Task: estimate the GGA-PBEsol result for Sc4AsTe4 (010) (space group C2/m, #12) (8.0 Å thin film).
Answer: surface energy 0.86 J m⁻²

Q: What does r²SCAN give for LaBiO3 (001) (space group Pnma, #62) (remark: perhaps lowered by a distortion)?
A: The surface energy is 0.35 J m⁻².

Task: estimate the r²SCAN+rVV10 result for Be2PoTe (100) (space group P-4m2, #115).
Answer: surface energy 0.52 J m⁻²

Q: What does r²SCAN give for Nb7Mo2 (121) (space group Immm, #71)?
A: The surface energy is 2.61 J m⁻².

Q: What does vdW-DF3-opt2 give for Sr2SiF8 (001) (space group C2/m, #12) (4.4 Å thin film) (remark: doubtful: it includes the strain energy of another functional's geometry)?
A: The surface energy is 0.44 J m⁻².

Task: estimate the r²SCAN result for the (101) surface of ZrCo2Si2 (space group P4/nmm) (no spin) (remark: perhaps lowered by a distortion).
Answer: surface energy 2.30 J m⁻²

Q: What does r²SCAN give for LaPd5 (11-21) (space group P6/mmm, #191)?
A: The surface energy is 1.40 J m⁻².

Q: What does r²SCAN give for ordered PdIn0.5Ga0.5 (10-16) (space group P63/mmc, #194)?
A: The surface energy is 1.23 J m⁻².

Task: estimate the r²SCAN result for TiCr2Ni9 (116) (space group I4/mmm, #139).
Answer: surface energy 2.28 J m⁻²

Q: What does GGA-PBEsol give for Co3Si (110) (space group Cmcm, #63)?
A: The surface energy is 2.46 J m⁻².

Q: What does GGA-PBEsol give for BiAs3 (0001) (space group R-3m, #166) (3.7 Å thin film)?
A: The surface energy is 0.23 J m⁻².

Q: What does r²SCAN+rVV10 give for In7Te (210) (space group Fm-3m, #225)?
A: The surface energy is 0.44 J m⁻².

Task: estimate the r²SCAN+rVV10 result for α-Ga2O3 (01-12).
Answer: surface energy 1.78 J m⁻²

Q: What does r²SCAN+rVV10 give for ordered In0.5Ga0.5N (102) (space group I-42d, #122)?
A: The surface energy is 1.94 J m⁻².

Task: estimate the r²SCAN result for K3Ta(O2)4 (101) (space group I-42m, #121) (remark: perhaps lowered by a distortion).
Answer: surface energy 0.60 J m⁻²

Q: What does r²SCAN+U give for FeCrO3 (01-12) (space group R-3, #148)?
A: The surface energy is 1.48 J m⁻².

Q: What does r²SCAN give for NbSb2 (20-1) (space group C2/m, #12) (top layer Sb, then Sb and Nb)?
A: The surface energy is 0.79 J m⁻².

Task: estimate the r²SCAN+SOC result for Ca5Ag (110) (space group P4/mmm, #123) (8.0 Å thin film) (remark: doubtful: it includes the strain energy of another functional's geometry).
Answer: surface energy 0.53 J m⁻²

Task: estimate the r²SCAN result for Cs10TaAsS8Cl4 (010) (space group Imm2, #44).
Answer: surface energy 0.18 J m⁻²

Task: estimate the r²SCAN result for NaBa4Al2B8O18Cl3 (110) (space group P42nm, #102).
Answer: surface energy 0.92 J m⁻²

Q: What does LDA give for TiTaAl2C4 (010) (space group C2/m, #12) (6.2 Å thin film) (remark: doubtful: it includes the strain energy of another functional's geometry)?
A: The surface energy is 2.97 J m⁻².

Q: What does r²SCAN give for Y5HfP6 (010) (space group C2/m, #12) (11.7 Å thin film)?
A: The surface energy is 1.55 J m⁻².

Q: What does GGA-PBEsol give for Au4Ag3Al (110) (space group P4/mmm, #123) (8.4 Å thin film)?
A: The surface energy is 1.09 J m⁻².

Task: estimate the r²SCAN+rVV10 result for Al2BiP (112) (space group I-42d, #122).
Answer: surface energy 0.90 J m⁻²